{"formula": "Rb₂LiYBr₆ elpasolite", "xc": "r²SCAN+rVV10", "electron density-of-states effective mass [m_e]": 4.0, "conduction-band effective DOS at 300 K [cm^-3]": 2e+20, "gap to the next-higher conduction band [eV]": 0.00, "hole eff. mass [m_e]": 1.5, "hole DOS effective mass [m_e]": 6.3, "effective density of states in the valence band at 300 K [cm^-3]": 3.9e+20}
{"formula": "Sr₃CdBr₈", "sg": "C222, no. 21", "xc": "r²SCAN+rVV10", "electron density-of-states effective mass [m_e]": 0.66, "conduction-band effective DOS at 300 K [cm^-3]": 1.3e+19, "gap to the next-higher conduction band [eV]": 1.50, "hole eff. mass [m_e]": 3.3, "hole DOS effective mass [m_e]": 6.3, "effective density of states in the valence band at 300 K [cm^-3]": 3.9e+20}
{"formula": "Rb3AuSe2", "sg": "R-3c", "xc": "r²SCAN+rVV10", "electron density-of-states effective mass [m_e]": 0.48, "conduction-band effective DOS at 300 K [cm^-3]": 8.3e+18, "gap to the next-higher conduction band [eV]": 0.94, "hole eff. mass [m_e]": 9.3, "hole DOS effective mass [m_e]": 13, "effective density of states in the valence band at 300 K [cm^-3]": 1.1e+21}
{"formula": "SrCoRhO6", "sg": "P1", "xc": "r²SCAN+U", "electron density-of-states effective mass [m_e]": 20, "conduction-band effective DOS at 300 K [cm^-3]": 2.2e+21, "energy of the next same-spin conduction band above the lowest conduction band [eV]": 0.11, "hole eff. mass [m_e]": 6.0, "hole DOS effective mass [m_e]": 6.7, "effective density of states in the valence band at 300 K [cm^-3]": 4.3e+20}
{"formula": "CrV₂O₆", "sg": "P-1, no. 2", "xc": "r²SCAN+U", "electron density-of-states effective mass [m_e]": 7.4, "conduction-band effective DOS at 300 K [cm^-3]": 5.1e+20, "energy of the next same-spin conduction band above the lowest conduction band [eV]": 0.06, "hole eff. mass [m_e]": 4.8, "hole DOS effective mass [m_e]": 4.3, "effective density of states in the valence band at 300 K [cm^-3]": 2.2e+20}
{"formula": "Fr₂GeB₄O₉", "sg": "C2, no. 5", "xc": "DFT-r2SCAN", "electron density-of-states effective mass [m_e]": 0.48, "conduction-band effective DOS at 300 K [cm^-3]": 8.3e+18, "gap to the next-higher conduction band [eV]": 1.81, "hole eff. mass [m_e]": 15, "hole DOS effective mass [m_e]": 22, "effective density of states in the valence band at 300 K [cm^-3]": 2.6e+21}
{"formula": "La₂TiO₅", "sg": "Pnma, no. 62", "xc": "DFT-r2SCAN", "electron density-of-states effective mass [m_e]": 4.3, "conduction-band effective DOS at 300 K [cm^-3]": 2.2e+20, "gap to the next-higher conduction band [eV]": 0.00, "hole eff. mass [m_e]": 3.1, "hole DOS effective mass [m_e]": 7.5, "effective density of states in the valence band at 300 K [cm^-3]": 5.2e+20}
{"formula": "TlSb(SO₄)₂", "sg": "P-3, no. 147", "xc": "DFT-r2SCAN", "electron density-of-states effective mass [m_e]": 3.9, "conduction-band effective DOS at 300 K [cm^-3]": 2e+20, "gap to the next-higher conduction band [eV]": 0.12, "hole eff. mass [m_e]": 14, "hole DOS effective mass [m_e]": 23, "effective density of states in the valence band at 300 K [cm^-3]": 2.7e+21}
{"formula": "CrO(AsO4)", "sg": "P21/c", "xc": "r²SCAN+U+rVV10", "electron density-of-states effective mass [m_e]": 6.7, "conduction-band effective DOS at 300 K [cm^-3]": 4.4e+20, "energy of the next same-spin conduction band above the lowest conduction band [eV]": 0.00, "ΔE from CBM to opposite-spin CBM [eV]": 0.78, "hole eff. mass [m_e]": 6.3, "hole DOS effective mass [m_e]": 6.2}
{"formula": "Cs₂CuScI₆", "sg": "Fm-3m, no. 225", "xc": "r²SCAN+rVV10", "electron density-of-states effective mass [m_e]": 1.2, "conduction-band effective DOS at 300 K [cm^-3]": 3.3e+19, "gap to the next-higher conduction band [eV]": 0.04, "hole eff. mass [m_e]": 0.97, "hole DOS effective mass [m_e]": 6.9, "effective density of states in the valence band at 300 K [cm^-3]": 4.6e+20}
{"formula": "Ti(CO₃)₂", "sg": "P2₁/c, no. 14", "xc": "DFT-r2SCAN", "electron density-of-states effective mass [m_e]": 1.0, "conduction-band effective DOS at 300 K [cm^-3]": 2.6e+19, "gap to the next-higher conduction band [eV]": 0.63, "hole eff. mass [m_e]": 2.4, "hole DOS effective mass [m_e]": 2.4, "effective density of states in the valence band at 300 K [cm^-3]": 9.5e+19}
{"formula": "Ra₂CuHgO₄", "sg": "P4/mmm, no. 123", "xc": "DFT-r2SCAN", "electron density-of-states effective mass [m_e]": 1.9, "conduction-band effective DOS at 300 K [cm^-3]": 6.3e+19, "energy of the next same-spin conduction band above the lowest conduction band [eV]": 0.55, "hole eff. mass [m_e]": 0.52, "hole DOS effective mass [m_e]": 2.1, "effective density of states in the valence band at 300 K [cm^-3]": 7.6e+19}